[r2SCAN+rVV10] intermetallic La₂InBi₄ (P-4m2): abs. cross section per particle volume (small sphere in water, 400–700 nm) = 13 μm²/μm³, abs. cross section per particle volume (small sphere in water, 700–1350 nm) = 6.2 μm²/μm³